Computed values

formula; space group; case; theory; remark; result
antifluorite dimagnesium carbide; -; Mg_i, in the growth that favours it most; r2SCAN with HSE06 band edges; further charges may be stable; E_form (EF at midgap) 2.79 eV
rhombohedral calcium gold silicide (Ca2Au3Si); R-3m, #166; -; LDA; doubtful: it includes the strain energy of another functional's geometry; heat of formation -0.65 eV per atom